Simulation summary

angelellite (Fe4O3(AsO4)2) in P-1, (1-11) surface, ending in O over FeO; r²SCAN+U; outer atoms move out from slab middle (O): 0.04 Å